Computed values

formula  space group  theory  lattice vibrational free energy at 50 K [meV atom⁻¹]  lattice vibrational free energy at 100 K [meV atom⁻¹]  lattice vibrational free energy at 200 K [meV atom⁻¹]  lattice vibrational free energy at 298 K [meV atom⁻¹]  lattice vibrational free energy at 600 K [meV atom⁻¹]  lattice vibrational free energy at 1000 K [meV atom⁻¹]
RuSeS  #198  DFT-r2SCAN  47  46  35  16  -85  -276
Fe2Sr2OSe2F2  #139  DFT-r2SCAN  34  31  13  -15  -143  -372
Sc4GeTe3  #65  DFT-r2SCAN  27  23  1  -31  -174  -423
K2FeP2O7  P-421m  r2SCAN+U  80  78  66  48  -42  -214